Calculated properties

With r2SCAN+rVV10, we obtain for Cu3Sn(001) (Pmmn) on top of CaBr2(100) (Pnnm) a d_min (film–substrate) of 2.61 angstrom and an interfacial dipole shift of -1.00 eV. With r2SCAN+rVV10, we obtain for NiAl(110) (Pm-3m) on top of Bi2O2Se(103) (I4/mmm) a d_min (film–substrate) of 1.81 angstrom. Calculations on Au(111) (Fm-3m) on top of CaMg2N2(0001) (P-3m1) with r2SCAN+rVV10 yield a d_min (film–substrate) of 2.67 angstrom and an interfacial dipole shift of 2.03 eV. With r2SCAN+rVV10, we obtain for Ag3Sn(021) (Pmmn) on top of B4C(010) (Cm) a d_min (film–substrate) of 2.22 angstrom.